First-principles data

- Ba2InBiAs [P21/m]: r2SCAN+rVV10 band centre from the Fermi level (filled shells, Bi 6s) -10.94 eV, electrons per atom (filled shells, Bi 6p) 4.0, band centre from the Fermi level (filled shells, Bi 6p) -2.20 eV, electrons per atom (filled shells, As 4s) 1.7, band centre from the Fermi level (filled shells, As 4s) -10.20 eV, electrons per atom (filled shells, As 4p) 4.6